Calculated properties

PET-MAD-S 1.6 (machine-learned potential) gives SnSi₅ (space group Amm2) a cell volume of 535.6 Å³ and a number of atoms in the cell of 24.
MACE-MPA-0 (machine-learned potential) gives Cd5S4Se (space group R3m) a unit cell volume (hexagonal axes) of 811.6 Å³, a number of atoms in the cell of 30 and a volume per atom of 27.05 Å³.
DFT-LDA predicts that As₂Te₃ (space group C2/m) has a conventional cell volume of 266.9 Å³ and a number of formula units Z of 2.
WC gives Ti₃V₂C₅ (space group C2/m) a unit cell volume of 190.0 Å³ and a number of atoms in the cell of 20.